Calculated properties

At the HSE06 level, K2NaFeO3 in Cmme shows a cell parameter a of 6.218 Å, a b-axis lattice constant of 11.03 Å and a lattice parameter c of 6.671 Å. At the r2SCAN level, Mn4ZnGaC2 in No. 187 shows a cell parameter a of 2.871 Å and a lattice parameter c of 12.64 Å. According to r2SCAN, Cs2SeF2Cl4 in I4/mmm (+2.25% uniaxial strain along [110]) has a cell parameter a of 7.188 Å, a lattice parameter c of 10.24 Å, a ρ_calc of 3.294 g/cm3, an average nearest-neighbor distance of 2.519 Å, a shortest Se–neighbor distance in the first coordination shell of 1.913 Å and a longest Se–X distance (X = first-shell neighbor) of 1.913 Å. At the LAK level, cyanospinel potassium tetracyanozincate shows a cell parameter a of 12.426 Å. Experimentally, it has a = 12.54 Å (spinel).